{"formula": "Ag3Ir", "sg": "Pm-3m", "xc": "PBEsol", "unit cell volume (4 atoms) [Å³]": 63.36}